compound; symmetry; theory; result
In₃O₃(PO₄); R3m, #160; r²SCAN; "nearest neighbours (P–O) 1.54 Å; nearest neighbours (In–O) 2.01 Å"
TaMnIr2; P4/mmm; r²SCAN; "nearest neighbours (Mn–Ir) 2.72 Å; nearest neighbours (Ta–Ir) 2.72 Å"